Simulation summary

PtSbSe4 in C2/m | r²SCAN+rVV10 | energy of exfoliation 21.6 meV/Å² | E$_{exf}$ per atom 89 meV per atom | monolayer density of states at the Fermi level 0.44 per eV per atom | single-layer work function Φ 4.86 eV | geometric thickness of one layer (without vdW radii) 3.13 angstrom
BiAlS$_2$ in P3m1, #156 | r²SCAN+rVV10 | energy of exfoliation 66.1 meV/Å² | E$_{exf}$ per atom 175 meV per atom | exfoliation energy from a more stable stacking 73.0 meV/Å² | monolayer density of states at the Fermi level 0.12 per eV per atom | work function difference ΔΦ between the two faces of the monolayer 3.62 eV
Nb$_2$AsS$_{10}$ in P2$_1$2$_1$2, #18, orbitals: As Nb S | r²SCAN+D4 | energy of exfoliation 11.6 meV/Å² | monolayer VBM As(s) fraction 0.00 % | relative As-p weight at the valence band edge of the isolated layer 0.00 % | monolayer VBM Nb(s) fraction 1 % | Nb d-orbital contribution to the VBM of an isolated layer 69 % | monolayer VBM S(s) fraction 0.00 %
La$_2$NBr$_2$ in R-3m, #166 | r²SCAN+rVV10 | energy of exfoliation 15.0 meV/Å²
Sn3F8 in P21/c | r²SCAN+rVV10 | energy of exfoliation 20.6 meV/Å²
VOSe in P3m1, #156 | r²SCAN+rVV10 | energy of exfoliation 21.6 meV/Å² | E$_{exf}$ per atom 61 meV per atom | exfoliation energy from a more stable stacking 22.6 meV/Å² | monolayer density of states at the Fermi level 0.71 per eV per atom | work function difference ΔΦ between the two faces of the monolayer 0.17 eV
Ti20S21 in Pmm2 | r²SCAN+D3 | energy of exfoliation 44.1 meV/Å² | exfoliation energy E$_{exf}$ (dispersion term omitted) 9.2 meV/Å²
CoPdTe$_4$ in P2/m, #10 | r²SCAN+rVV10 | energy of exfoliation 37.0 meV/Å² | E$_{exf}$ per atom 164 meV per atom | monolayer density of states at the Fermi level 0.28 per eV per atom | single-layer work function Φ 5.07 eV | geometric thickness of one layer (without vdW radii) 2.99 angstrom